First-principles data

Calculations on intermetallic SrRhCu (Imma) with r2SCAN meta-GGA yield a maximum ρλ over the transport axes of 20.3 ×10⁻¹⁶ Ω m².

Calculations on magnesium nickel iridium boride (Mg₃Ni₂Ir₃B) (P6̄2m) with r2SCAN meta-GGA yield a maximum ρλ over the transport axes of 19.9 ×10⁻¹⁶ Ω m² and a degree of spin polarization of the current of -1 %.

With r2SCAN meta-GGA, we obtain for strontium tungsten nitride (Sr₂WN₃) (C2/c) a maximum ρλ over the transport axes of 370 ×10⁻¹⁶ Ω m².

Calculations on intermetallic Pd₂Ag₅Au₅ (C2/m) with r2SCAN meta-GGA yield a maximum ρλ over the transport axes of 14.6 ×10⁻¹⁶ Ω m².